Computed values

## HfNbMn (space group Imma)
DFT-r2SCAN results
magnetic moment per formula unit: 0.00 μB

## wurtzite zinc telluride
DFT-r2SCAN results
magnetic moment: 0.00 μB/formula unit

## ZnGa2SiN4 (space group #36)
DFT-r2SCAN results
net magnetic moment: 0.00 μB per formula unit

## Al2Si5O13 (space group C2)
r²SCAN+D4 results
total magnetic moment per formula unit: 0.00 μB

## Hg2As2O3 (space group #199)
r²SCAN+rVV10 results
total magnetic moment per formula unit: 0.00 μB

## Y4Fe16B3C (space group #187)
DFT-PBE results
remark: another spin order may be lower
magnetic moment per formula unit: 30.02 μB

## Li2Fe3VO8 (space group Amm2)
DFT-HSE06 results
total magnetization per formula unit: 0.00 Bohr magnetons

## Mn5InO7 (space group #194)
DFT-r2SCAN results
total magnetic moment: 0.00 μB/formula unit

## MnRu5Al4 (space group #123)
DFT-r2SCAN results
total magnetic moment per formula unit: 0.00 μB

## ZrAl4C4 (space group #166)
DFT-r2SCAN results
net moment per formula unit: 0.00 μB

## Ni2MnS3 (space group #160)
DFT-r2SCAN results
net magnetic moment: 0.00 μB per formula unit

## TaNi15Zn4 (space group P4/mmm)
DFT-r2SCAN results
total spin moment: 5.21 μB/formula unit